First-principles data

## Ba2MoO3F4 [Cc, No. 9]
r²SCAN results
average electron effective mass: 2.60 m_e

## MgZn3Se3Te [R3m, No. 160]
mBEEF results
average electron effective mass: 0.16 m_e

## Ba3Al(BO3)3 [R-3, No. 148]
r²SCAN results
average electron effective mass: 1.30 m_e

## C17H12N2O4 [P-1, No. 2]
r2SCAN+rVV10 results
average electron effective mass: 23.00 m_e

## MgSn2I6 [C2/m]
LDA results
average electron effective mass: 0.43 m_e

## CdHgC2N4 [P-3m1], 3 + 3 superlattice
GGA-PBEsol results
average electron effective mass: 0.97 m_e

## SrNi2S4 [P21/m, No. 11]
r²SCAN results
average electron effective mass: 0.99 m_e

## KLaZnS3 [Pnma, No. 62]
r²SCAN results
average electron effective mass: 1.50 m_e